TiMoSi2 (Pmm2) / DFT (PBEsol) / frequency of the lowest Γ-point optical mode (negative values denote imaginary frequencies): 183.3 cm⁻¹ / electron-phonon coupling parameter: 0.407 / mean free path le of conduction electrons at 300 K: 6.855 nm
HfSn2S3Se3 (R3), sheet, 1L / r2SCAN+D3(BJ)-ATM / cleaving energy: 0.23 J/m^2